Compound	Symmetry	Theory	Remark	Magnetic moment [μB per formula unit]
rucklidgeite (PbBi2Te4)	R-3m	r2SCAN+rVV10	-	0.00
cubic Sr2RuNbO6	Fm-3m	r2SCAN	another spin order may be lower	1.0
Pb2MnNSb	P4/mmm	vdW-DF-C09	not the ground state	3.94
rhombohedral He2MgNiF6	R-3	r2SCAN+U	-	0.00